Calculated properties

| Crystal | Symmetry | Theory | Result |
|---|---|---|---|
| TmH3 | P-3c1 | HSE06 | intrinsic carrier concentration ni at room temperature 5.6e+17 cm⁻³; intrinsic carrier concentration ni at T = 600 K 4.6e+18 cm⁻³; intrinsic carrier concentration ni at T = 900 K 1.2e+19 cm⁻³ |
| Ag3Sc3TiS8 | R-3m | HSE06 + SOC | intrinsic carrier concentration ni at T = 900 K 1.7e+16 cm⁻³ |